Calculated properties

CuNiBi2In8 (I4/mmm) was studied in optPBE-vdW, where its cell volume equals 658.8 Å³ and its number of atoms in the cell equals 24. CaMo$_2$O$_4$ (I$\bar{4}$m2, No. 119) was studied in HSE06, where its cell volume equals 337.1 Å³ and its number of formula units Z equals 4. CsBC3BrF9 (P213) was studied in r2SCAN, where its cell volume equals 953.4 Å³ and its number of formula units Z equals 4. Within r2SCAN+rVV10, ZrMo$_2$O$_8$ (C2/c, No. 15) is found to have a cell volume (Z = 4) of 566.8 Å³ and a volume per atom of 12.88 Å³. Within r2SCAN, Ba$_2$Ag$_2$AsP (P$\bar{6}$m2, No. 187) is found to have a cell volume of 162.1 Å³, a number of formula units Z of 1 and a volume per atom of 27.01 Å³. Within r2SCAN, Mg$_6$SSe$_5$ (Cm, No. 8) is found to have a cell volume (Z = 2) of 613.3 Å³. B$_3$N$_2$P (P$\bar{6}$m2, No. 187) was studied in r2SCAN+rVV10, where its cell volume (12 atoms) equals 136.8 Å³. Pd2AuIn (P4/mmm) was studied in optPBE-vdW, where its cell volume equals 69.38 Å³ and its number of formula units Z equals 1. BeMgSnSiP4 (I-4) was studied in PBEsol, where its cell volume equals 324.6 Å³, its number of atoms in the cell equals 16 and its volume per atom equals 20.29 Å³. Within r2SCAN, Ca$_3$Au$_4$In$_7$ (C2/m, No. 12) is found to have a cell volume (28 atoms) of 662.2 Å³. ZnBi$_2$TiO$_6$ (R3, No. 146) was studied in SevenNet-0 (machine-learned potential), where its cell volume (hexagonal axes, Z = 3) equals 396.5 Å³. Na$_2$PtH$_6$ (Fm$\bar{3}$m, No. 225) was studied in LDA, where its cell volume equals 355.2 Å³ and its number of atoms in the cell equals 36. KSn2 (P63/mmc) was studied in r2SCAN, where its cell volume (12 atoms) equals 373.4 Å³ and its volume per atom equals 31.12 Å³. GaSb$_2$BAs$_4$ (P3m1, No. 156) was studied in PBEsol, where its cell volume (8 atoms) equals 188.8 Å³ and its volume per atom equals 23.60 Å³. Within r2SCAN, Pd$_6$Al$_2$P (P$\bar{6}$2m, No. 189) is found to have a cell volume (9 atoms) of 129.6 Å³. BaIn2Al2 (Imm2) was studied in PET-OMat-S (machine-learned potential), where its cell volume (Z = 2) equals 272.9 Å³. K$_2$AgIn$_3$F$_{12}$ (R$\bar{3}$m, No. 166) was studied in r2SCAN, where its cell volume (hexagonal axes, 54 atoms) equals 938.5 Å³. Within PBE, Sc$_3$NiSi$_3$ (C2/m, No. 12) is found to have a cell volume of 470.7 Å³, a number of formula units Z of 4 and a volume per atom of 16.81 Å³. Within MACE-MPA-0 (machine-learned potential), Mn$_3$PdN (P$\bar{4}$m2, No. 115) (remark: doubtful) is found to have a cell volume (5 atoms) of 59.65 Å³. Ir$_4$GaGe$_3$ (Pm, No. 6) was studied in PBEsol, where its cell volume (8 atoms) equals 123.9 Å³. Within SevenNet-0 (machine-learned potential), Zr$_3$Pd (Pm$\bar{3}$n, No. 223) is found to have a cell volume (8 atoms) of 163.8 Å³. monoclinic Cd₄SSeTe₂ (#6) was studied in PET-OMat-S+D3(BJ) (machine-learned potential), where its cell volume equals 245.4 Å³ and its number of formula units Z equals 1. CoNi$_2$Ga (P4/mmm, No. 123) was studied in rVV10, where its cell volume (Z = 1) equals 46.82 Å³ and its volume per atom equals 11.71 Å³. TiRuCo2Si5 (P3m1) was studied in PBEsol, where its cell volume equals 124.3 Å³ and its number of formula units Z equals 1.